Calculated properties

With r²SCAN+rVV10, we obtain for amorphous C0.51H0.49 (density 1.513 g/cm³) (remark: a learned potential made the glass) a pressure in the simulation cell of 4.0 GPa.
Calculations on amorphous B76N24 (density 2.393 g/cm³) with r²SCAN+rVV10 (remark: a learned potential made the glass) yield a pressure in the simulation cell of -4.4 GPa.